[PBEsol+DMFT] RuAuZn2 (Fm-3m): electronic specific heat coefficient = 4.628 mJ/(mol K²)
[DFT-r2SCAN] Sc2Mn3RhSi4 (P-4m2): distance to the convex hull = 25 meV atom⁻¹, cohesive energy (E_coh) = 4.88 eV atom⁻¹, total DOS at the Fermi energy = 0.35 per eV per atom, unrenormalized Sommerfeld coefficient γ0 = 8.3 mJ/(mol K²), crystallographic density Dx = 5.21 g/cm3
[r²SCAN+U] orthorhombic perovskite TmFeO3: constant-volume heat capacity at 50 K = 15.5 J/(mol K), constant-volume heat capacity at 100 K = 39.5 J/(mol K), constant-volume heat capacity at 200 K = 78.5 J/(mol K), constant-volume heat capacity at 298 K = 98.0 J/(mol K), constant-volume heat capacity at 600 K = 117.0 J/(mol K), constant-volume heat capacity at 1000 K = 122.0 J/(mol K)
[DFT-r2SCAN] Ag2Ir3O8 (C2/m): distance to the convex hull = 98 meV atom⁻¹, cohesive energy (E_coh) = 4.44 eV atom⁻¹, total DOS at the Fermi energy = 0.41 per eV per atom, unrenormalized Sommerfeld coefficient γ0 = 12.7 mJ/(mol K²), crystallographic density Dx = 8.98 g/cm3, formation energy with SOC = -0.640 eV atom⁻¹
[PET-OMAD-S (machine-learned potential)] InPO4 (I41/amd): S_298.15 = 102.12 J/(mol K)
[DFT-r2SCAN] ThCu5In (Pnma): distance to the convex hull = 0.0 meV atom⁻¹, cohesive energy (E_coh) = 4.20 eV atom⁻¹, total DOS at the Fermi energy = 0.36 per eV per atom, unrenormalized Sommerfeld coefficient γ0 = 6.02 mJ/(mol K²), crystallographic density Dx = 9.99 g/cm3, formation energy with SOC = -0.235 eV atom⁻¹
[DFT-r2SCAN] V4Cr2Mn3 (P-3m1): distance to the convex hull = 42 meV atom⁻¹, cohesive energy (E_coh) = 4.04 eV atom⁻¹, total DOS at the Fermi energy = 0.42 per eV per atom, unrenormalized Sommerfeld coefficient γ0 = 9.00 mJ/(mol K²), crystallographic density Dx = 6.74 g/cm3
[r²SCAN+rVV10] InAlS3 (Cmc21): constant-volume heat capacity at 50 K = 26.0 J/(mol K), constant-volume heat capacity at 100 K = 59.0 J/(mol K), constant-volume heat capacity at 200 K = 95.5 J/(mol K), constant-volume heat capacity at 298 K = 109.5 J/(mol K), constant-volume heat capacity at 600 K = 120.5 J/(mol K), constant-volume heat capacity at 1000 K = 123.0 J/(mol K)
[PBEsol+DMFT] Ti5Se4 (I4/m): electronic specific heat coefficient = 21.807 mJ/(mol K²)
[PBEsol+DMFT] CoPt2Ni3 (P3m1): electronic specific heat coefficient = 101.70 mJ/(mol K²)
[DFT-r2SCAN] Ta2W3Mo4 (P-3m1): distance to the convex hull = 0.0 meV atom⁻¹, cohesive energy (E_coh) = 7.06 eV atom⁻¹, total DOS at the Fermi energy = 0.41 per eV per atom, unrenormalized Sommerfeld coefficient γ0 = 8.73 mJ/(mol K²), crystallographic density Dx = 14.82 g/cm3, formation energy with SOC = -0.129 eV atom⁻¹
[PBEsol+DMFT] Fe3Ir, (100) film, thickness ≈ 8 Å, indexed as {0001} in the underlying hexagonal cell: electronic specific heat coefficient = 50.36 mJ/(mol K²)
[PBEsol+DMFT] cubic NiP2 (Pa-3): electronic specific heat coefficient = 1.014 mJ/(mol K²)
[DFT-r2SCAN] Na2Cd(SO4)2·2H2O (P21/c): constant-volume heat capacity at 50 K = 70 J/(mol K), constant-volume heat capacity at 100 K = 144 J/(mol K), constant-volume heat capacity at 200 K = 228 J/(mol K), constant-volume heat capacity at 298 K = 285 J/(mol K), constant-volume heat capacity at 600 K = 374 J/(mol K), constant-volume heat capacity at 1000 K = 418 J/(mol K)
[PBEsol+DMFT] Sc5Co4Sn (P4/mmm): electronic specific heat coefficient = 17.04 mJ/(mol K²)
[r²SCAN+rVV10] RbTa2Se4 (C2/m): distance to the convex hull = 73 meV atom⁻¹, cohesive energy (E_coh) = 5.10 eV atom⁻¹, total DOS at the Fermi energy = 0.26 per eV per atom, unrenormalized Sommerfeld coefficient γ0 = 4.27 mJ/(mol K²), crystallographic density Dx = 6.95 g/cm3, formation energy with SOC = -1.051 eV atom⁻¹
[DFT-r2SCAN] BaPd2Au10 (Fmmm): distance to the convex hull = 25 meV atom⁻¹, cohesive energy (E_coh) = 3.67 eV atom⁻¹, total DOS at the Fermi energy = 0.29 per eV per atom, unrenormalized Sommerfeld coefficient γ0 = 9.0 mJ/(mol K²), crystallographic density Dx = 15.4 g/cm3, formation energy with SOC = -0.248 eV atom⁻¹
[DFT-r2SCAN] Cu8Ag (I4/mmm): distance to the convex hull = 45 meV atom⁻¹, cohesive energy (E_coh) = 3.74 eV atom⁻¹, total DOS at the Fermi energy = 0.29 per eV per atom, unrenormalized Sommerfeld coefficient γ0 = 6.21 mJ/(mol K²), crystallographic density Dx = 9.38 g/cm3
[DFT-r2SCAN] LaPt3Sn (I4mm): distance to the convex hull = 85 meV atom⁻¹, cohesive energy (E_coh) = 5.73 eV atom⁻¹, total DOS at the Fermi energy = 0.47 per eV per atom, unrenormalized Sommerfeld coefficient γ0 = 5.55 mJ/(mol K²), crystallographic density Dx = 13.3 g/cm3, formation energy with SOC = -0.854 eV atom⁻¹
[DFT-r2SCAN] Ca2Pt7GaAs3 (I-4m2): distance to the convex hull = 31 meV atom⁻¹, cohesive energy (E_coh) = 5.03 eV atom⁻¹, total DOS at the Fermi energy = 0.33 per eV per atom, unrenormalized Sommerfeld coefficient γ0 = 10.0 mJ/(mol K²), crystallographic density Dx = 12.36 g/cm3, formation energy with SOC = -0.741 eV atom⁻¹
[DFT-r2SCAN] FeCo4Al3 (P4/mmm): distance to the convex hull = 21 meV atom⁻¹, cohesive energy (E_coh) = 4.74 eV atom⁻¹, total DOS at the Fermi energy = 0.23 per eV per atom, unrenormalized Sommerfeld coefficient γ0 = 4.32 mJ/(mol K²), crystallographic density Dx = 6.79 g/cm3
[PBEsol+DMFT] HfPd8 (I4/mmm): electronic specific heat coefficient = 14.310 mJ/(mol K²)
[DFT-r2SCAN] MgAu5In2 (I4/mmm): distance to the convex hull = 109 meV atom⁻¹, cohesive energy (E_coh) = 3.19 eV atom⁻¹, total DOS at the Fermi energy = 0.28 per eV per atom, unrenormalized Sommerfeld coefficient γ0 = 5.20 mJ/(mol K²), crystallographic density Dx = 13.8 g/cm3, formation energy with SOC = -0.234 eV atom⁻¹
[DFT-r2SCAN] Sr3AuSn3 (C2/m): distance to the convex hull = 12 meV atom⁻¹, cohesive energy (E_coh) = 3.45 eV atom⁻¹, total DOS at the Fermi energy = 0.28 per eV per atom, unrenormalized Sommerfeld coefficient γ0 = 4.55 mJ/(mol K²), crystallographic density Dx = 6.21 g/cm3, formation energy with SOC = -0.797 eV atom⁻¹